{"compound": "Hf₃P (hafnium phosphide)", "space_group": "Cmcm", "system": "partner: sapphire(0001), face: (0 1 0)", "method": "r²SCAN+rVV10", "work of adhesion to sapphire(0001) by r2SCAN+rVV10 [J/m²]": 1.97, "wetting ratio with sapphire(0001) by r2SCAN+rVV10": 0.44, "energy of the interface with sapphire(0001) by r2SCAN+rVV10 [J/m²]": 2.42}